Task: estimate the r2SCAN+rVV10 result for Rb₂HgO₂(110) [I4/mmm]/BN(0001) [P6₃/mmc], fit 2.
Answer: W_sep 0.306 J m-2, d_min (film–substrate) 3.27 Å and interface dipole (ID) 0.0510 eV

Task: estimate the DFT (r2SCAN) result for non-crystalline MoAlB (atomic ratio Mo:Al:B = 46:20:34) (remark: a learned potential made the glass; not converged).
Answer: Seebeck coefficient at room temperature 1.6 μV/K

Q: What does r2SCAN + spin-orbit coupling give for Fe₃IrNb₂ (space group R3̄m)?
A: The orbital moment per Fe atom (M ∥ c) is 0.079 Bohr magnetons and the orbital magnetic moment of iron with spins along the a axis is 0.086 Bohr magnetons.

Q: What does hybrid DFT (HSE06) give for AmBa₂GdO₆ (space group Fm3̄m)?
A: The calculated E_gap is 3.35 eV.

Task: estimate the r2SCAN+U result for a (0 1 0)-oriented surface of NiO₆RuTa (space group Cmmm).
Answer: surface energy σ 0.96 J m-2

Task: estimate the DFT-PBEsol result for Ag₂PbS₂Se₂Si (space group C2).
Answer: frequency of the lowest Γ-point optical mode (negative values denote imaginary frequencies) 28.40 cm^-1

Task: estimate the DFT (r2SCAN) result for Cu₃Ni₅Sn₄Zr₄ (space group P4̄3m).
Answer: atomic volume 15.7 A^3/atom

Task: estimate the r2SCAN with HSE06 band edges result for N on O's site in Ba2InGaO5 (space group Imma) (site 4c at 0.25 0.25 0.25, in the growth that favours it most).
Answer: formation energy (E_F = E_g/2) 2.48 eV